Calculated properties

With PBE+D3(BJ), we obtain for W2S3Se (P3m1) a unit cell volume of 107.9 Å³ and a number of formula units Z of 1. With PBE, we obtain for La2YLuO6 (P21/c) a conventional cell volume (20 atoms) of 301.6 Å³ and a volume per atom of 15.08 Å³. With r2SCAN, we obtain for NbO (niobium monoxide) (Pm-3m) a unit cell volume of 75.00 Å³ and a number of formula units Z of 3. Calculations on γ-titanium aluminide with AM05 yield a unit cell volume of 31.54 Å³ and a number of formula units Z of 1. Calculations on GeBi2S2Te2 (I-4m2) with PBE yield a unit cell volume (Z = 2) of 406.0 Å³. Calculations on rocksalt barium oxide with rev-vdW-DF2 yield a cell volume V (8 atoms) of 168.9 Å³. Calculations on YInN2 (P4/mmm) with MACE-MPA-0 (machine-learned potential) yield a volume of the conventional unit cell of 56.01 Å³ and a number of formula units Z of 1. Calculations on V5Mo (P-3m1) with r2SCAN yield a unit cell volume of 82.62 Å³ and a number of formula units Z of 1. With r2SCAN, we obtain for Mg2CdHgZnS5 (Cm) a volume of the unit cell of 462.4 Å³ and a number of formula units Z of 2. With PBE, we obtain for PTaO4 (Cmcm) a conventional cell volume (Z = 4) of 271.4 Å³. With r²SCAN+rVV10, we obtain for SmHoS2Br2 (Pmm2) a unit-cell volume of 177.0 Å³, a number of formula units Z of 1 and a volume per atom of 29.50 Å³. With r²SCAN+U+rVV10, we obtain for TlFeI3 (Pnma) a unit cell volume of 674.2 Å³ and a number of atoms in the cell of 20. With r2SCAN, we obtain for Ba3EuNb2O9 (P-3m1) a unit cell volume of 229.2 Å³ and a number of formula units Z of 1. Calculations on AgAlTe2 (P-4m2) with PBEsol yield a unit cell volume of 119.6 Å³ and a number of atoms in the cell of 4. Calculations on diamond cubic silicon (Fd-3m) with PET-OMat-S (machine-learned potential) yield a cell volume V (8 atoms) of 163.4 Å³. Calculations on TaNi3 (P63/mmc) with HSE06 yield a unit cell volume (Z = 2) of 95.47 Å³. With HSE06, we obtain for HfMoB4 (Immm) a unit cell volume (12 atoms) of 110.3 Å³. With PBE+D3, we obtain for SrAuSi3 (I4mm) a unit cell volume (Z = 2) of 190.6 Å³ and a volume per atom of 19.06 Å³. Calculations on AuCuGa2Te4 (I-42m) with HISS yield a unit cell volume of 452.8 Å³, a number of atoms in the cell of 16 and a volume per atom of 28.30 Å³. With r²SCAN+rVV10, we obtain for Cs2Cd3SnSe6 (C2/c) a cell volume V of 3180 Å³, a number of formula units Z of 8 and a volume per atom of 33.13 Å³. With r2SCAN, we obtain for PrCuAl3 (I4mm) a unit cell volume (10 atoms) of 191.0 Å³. Calculations on SrNiAsH (P4/nmm) with r2SCAN yield a unit cell volume (8 atoms) of 137.7 Å³. With r2SCAN, we obtain for ZrTi2C3 (P-3m1) a cell volume V of 66.93 Å³, a number of formula units Z of 1 and a volume per atom of 11.16 Å³. With LDA, we obtain for MgCdSi2P4 (I-4) a unit cell volume of 325.5 Å³, a number of atoms in the cell of 16 and a volume per atom of 20.34 Å³. Calculations on AuBi2 (Fm-3m) with SevenNet-0 (machine-learned potential) yield a conventional cell volume (12 atoms) of 353.6 Å³. Calculations on Dy2Sc (P63/mmc) with optB86b-vdW yield a cell volume of 167.5 Å³, a number of formula units Z of 2 and a volume per atom of 27.91 Å³. Calculations on MoSnO4 (P213) with r2SCAN yield a cell volume of 393.7 Å³, a number of formula units Z of 4 and a volume per atom of 16.40 Å³. With r2SCAN, we obtain for NaLi4Cu3O12 (C2/m) a unit cell volume (40 atoms) of 387.2 Å³. With r²SCAN+D4, we obtain for w-boron nitride (P63mc) a unit-cell volume of 23.45 Å³, a number of atoms in the cell of 4 and a volume per atom of 5.862 Å³. With PET-OMat-S (machine-learned potential), we obtain for cubic titanium trialuminide a cell volume of 63.00 Å³ and a number of formula units Z of 1. With LDA, we obtain for ScTiRh (P4/nmm) a cell volume V of 100.1 Å³ and a number of formula units Z of 2. With MACE-MPA-0+D3(BJ) (machine-learned potential), we obtain for K2HfZrO6 (Cm) a unit cell volume of 291.5 Å³, a number of atoms in the cell of 20 and a volume per atom of 14.58 Å³.